Computed values

## hemihedrite (Pb10ZnCr6Si2O32F2)
r2SCAN meta-GGA results
volume of the conventional unit cell: 788.1 Å³
number of atoms in the cell: 53
volume per atom: 14.87 Å³

## Ga5PAs2Sb2 (R3m)
PET-OMAD-S (machine-learned potential) results
volume of the conventional unit cell (hexagonal axes): 731.8 Å³
number of atoms in the cell: 30
volume per atom: 24.39 Å³

## monoclinic In2GaAlSe6 (C2/c)
SevenNet-0+D3(BJ) (machine-learned potential) results
volume of the conventional unit cell: 1005 Å³
number of formula units Z: 4

## tetragonal Y2PdGa (P4/mmm)
MS2 results
volume of the conventional unit cell: 87.54 Å³
number of formula units Z: 1